First-principles data

With DFT-r2SCAN, we obtain for RbLu(SO4)2 [P2/c] a field gradient Vzz (Rb) of 2.88 ×10²¹ V/m², a field gradient's asymmetry (Rb) of 0.63, a quadrupole coupling size (Rb) of 9.29 MHz, a highest NQR line (Rb) of 4.95 MHz, a field gradient Vzz (Lu) of -7.10 ×10²¹ V/m² and a field gradient's asymmetry (Lu) of 0.89.
With DFT-r2SCAN, we obtain for sodium zinc orthosilicate (Na2ZnSiO4) [Pna21, no. 33] a field gradient Vzz (Zn) of -1.52 ×10²¹ V/m², a field gradient's asymmetry (Zn) of 0.63, a quadrupole coupling size (Zn) of 4.47 MHz, a highest NQR line (Zn) of 1.26 MHz, a field gradient Vzz (Si) of -0.43 ×10²¹ V/m² and a field gradient's asymmetry (Si) of 0.59.
With r²SCAN+rVV10, we obtain for K4AgBr5 [I4] a field gradient Vzz (K) of -0.76 ×10²¹ V/m², a field gradient's asymmetry (K) of 0.98, a quadrupole coupling size (K) of 1.11 MHz, a highest NQR line (K) of 0.640 MHz, a field gradient Vzz (Ag) of 1.94 ×10²¹ V/m² and a field gradient's asymmetry (Ag) of 0.00.
Calculations on the scandium silver nitride Sc3AgN [P4/mbm, no. 127] with DFT-r2SCAN yield a field gradient Vzz (Ag) of 3.48 ×10²¹ V/m², a field gradient's asymmetry (Ag) of 0.15, a field gradient Vzz (N) of 0.23 ×10²¹ V/m², a field gradient's asymmetry (N) of 0.00, a quadrupole coupling size (N) of 0.112 MHz and a highest NQR line (N) of 0.084 MHz.
With DFT-r2SCAN, we obtain for CaLa2PdO6 [P21/c] a field gradient Vzz (Ca) of -0.55 ×10²¹ V/m², a field gradient's asymmetry (Ca) of 0.54, a quadrupole coupling size (Ca) of 0.539 MHz, a highest NQR line (Ca) of 0.112 MHz, a field gradient Vzz (La) of -12.6 ×10²¹ V/m² and a field gradient's asymmetry (La) of 0.23.
Calculations on Li4K2SbAs [Pmm2, no. 25] with DFT-r2SCAN yield a field gradient Vzz (Sb) of 9.33 ×10²¹ V/m², a field gradient's asymmetry (Sb) of 0.88, a quadrupole coupling size (Sb) of 123 MHz, a highest NQR line (Sb) of 33.1 MHz, a field gradient Vzz (As) of 4.85 ×10²¹ V/m² and a field gradient's asymmetry (As) of 0.02.
With r²SCAN+U, we obtain for LiV3O(PO4)3 [P21/m] a field gradient Vzz (Li) of -0.062 ×10²¹ V/m², a field gradient's asymmetry (Li) of 0.09, a quadrupole coupling size (Li) of 0.060 MHz and a highest NQR line (Li) of 0.030 MHz.
With r²SCAN+U, we obtain for the strontium manganese titanium oxide Sr3MnTiO7 [I4mm, no. 107] a field gradient Vzz (Mn) of -5.65 ×10²¹ V/m², a field gradient's asymmetry (Mn) of 0.00, a quadrupole coupling size (Mn) of 45.1 MHz, a highest NQR line (Mn) of 13.5 MHz, a field gradient Vzz (Ti) of 2.51 ×10²¹ V/m² and a field gradient's asymmetry (Ti) of 0.00.
With r²SCAN+U, we obtain for MnOF [P41212, no. 92] a field gradient Vzz (Mn) of 0.69 ×10²¹ V/m², a field gradient's asymmetry (Mn) of 0.31, a quadrupole coupling size (Mn) of 5.50 MHz, a highest NQR line (Mn) of 1.62 MHz, a field gradient Vzz (O) of -11.3 ×10²¹ V/m² and a field gradient's asymmetry (O) of 0.12.
Calculations on the scandium manganese phosphide Sc6MnP2 [P-62m, no. 189] with DFT-r2SCAN yield a field gradient Vzz (Mn) of 1.18 ×10²¹ V/m², a field gradient's asymmetry (Mn) of 0.00, a quadrupole coupling size (Mn) of 9.45 MHz, a highest NQR line (Mn) of 2.84 MHz, a field gradient Vzz (P) of 1.03 ×10²¹ V/m² and a field gradient's asymmetry (P) of 0.00.
Calculations on the zirconium cobalt germanide Zr4CoGe [P4/mcc, no. 124] with DFT-r2SCAN yield a field gradient Vzz (Zr) of 6.34 ×10²¹ V/m², a field gradient's asymmetry (Zr) of 0.39, a quadrupole coupling size (Zr) of 27.0 MHz, a highest NQR line (Zr) of 7.86 MHz, a field gradient Vzz (Co) of -2.43 ×10²¹ V/m² and a field gradient's asymmetry (Co) of 0.00.
Calculations on Zr2Rh6C [Fm-3m] with DFT-r2SCAN yield a field gradient Vzz (Zr) of 0.00 ×10²¹ V/m², a field gradient Vzz (Rh) of -1.34 ×10²¹ V/m², a field gradient's asymmetry (Rh) of 0.00 and a field gradient Vzz (C) of 0.00 ×10²¹ V/m².